{"formula": "spinel ZnGa2O4", "sg": "Fd-3m", "case": "interstitial Zn, in the growth that favours it most", "xc": "r2SCAN with HSE06 band edges", "remark": "further charges may be stable", "energy of formation for net charge +2 with the electron chemical potential at the VBM [eV]": -3.01, "energy of formation for net charge 0 with the electron chemical potential at the VBM [eV]": 5.62}
{"formula": "tetragonal YbGa₄Ge₂", "sg": "I4cm", "xc": "r²SCAN", "L*": 83, "a* coordinate in CIELAB color space": 1, "b* value": 0.00, "colour coordinate C* (CIELAB)": 1}
{"formula": "tetragonal Cd₄Te₂SeS", "sg": "I4̄2m", "case": "F_S center", "xc": "r2SCAN+rVV10 with HSE06 band edges", "(+/-) transition level above the valence band [eV]": 1.22, "(+/-) transition level below the conduction band [eV]": 0.16}
{"formula": "tetragonal Nb₃B₂", "sg": "P4/mbm", "case": "Oᵢ center", "xc": "r²SCAN", "binding energy of an extra oxygen atom to the host lattice [eV]": 1.67, "relaxation volume Ω_rel of an interstitial oxygen atom [Å^3]": 7.7, "Δμ_tot of the cell upon incorporation of a single O atom [μ_B]": 0.00}
{"formula": "Cu2Ga2SeS3", "sg": "C2", "case": "at 600 K", "xc": "r²SCAN", "phonon thermal conductivity in the a direction inside one 100 nm grain [W/mK]": 2.3, "lattice thermal conductivity κL of an individual 100 nm crystallite along the b axis [W/mK]": 2.0, "lattice contribution to the thermal conductivity along c within one grain of size 100 nm [W/mK]": 2.2}
{"formula": "orthorhombic Y₃PdSi₂", "sg": "Pnma", "xc": "r²SCAN", "mean atomic volume [Å³/atom]": 22.9}
{"formula": "amorphous Sc-doped ZrO₂ (18 cation % Sc)", "xc": "r2SCAN+rVV10", "remark": "a learned potential made the glass", "harmonic lattice specific heat CV at 100 K [J/(g K)]": 0.181, "harmonic lattice specific heat CV at 150 K [J/(g K)]": 0.292, "harmonic lattice specific heat CV at 200 K [J/(g K)]": 0.378, "harmonic lattice specific heat CV at 250 K [J/(g K)]": 0.440, "harmonic lattice specific heat CV at 300 K [J/(g K)]": 0.485, "harmonic lattice specific heat CV at 400 K [J/(g K)]": 0.541}
{"formula": "monoclinic In₄Al₂S₉", "sg": "P2₁", "xc": "HSE06", "theoretical band-gap energy [eV]": 2.70}
{"formula": "MgAg2Cd", "sg": "Fm-3m", "xc": "r²SCAN", "modulus of rigidity [GPa]": 25, "tensile modulus [GPa]": 69}
{"formula": "orthorhombic Bi₂ZrO₅", "sg": "Pnma", "xc": "HSE06", "theoretical Eg (direct) [eV]": 2.41, "theoretical Eg^SOC [eV]": 2.01, "theoretical smallest same-k valence-to-conduction gap with SOC [eV]": 2.01}
{"formula": "FrCr(CO3)2", "sg": "R-3", "xc": "r2SCAN + SOC", "orbital moment μL of Cr for spins parallel to the c axis [μ_B]": -0.027, "orbital moment of Cr for a-axis magnetisation [μ_B]": -0.027}
{"formula": "TaNiP8", "sg": "P-31c", "xc": "r²SCAN", "density of states at the Fermi level [per eV per atom]": 0.38}